## HgGa4As4Se (Cm)
DFT-r2SCAN results
calculated minimum direct band gap: 0.59 eV

## LiBiS2 (R-3m)
DFT-HSE06 results
calculated minimum direct band gap: 1.99 eV
calculated band gap including spin-orbit coupling: 1.23 eV

## Na2MnI5 (Cm)
DFT-HSE06 results
calculated minimum direct band gap: 0.39 eV

## C12H10Cu2N4O8 (P2_1/c)
DFT-HSE06 results
calculated minimum direct band gap: 3.43 eV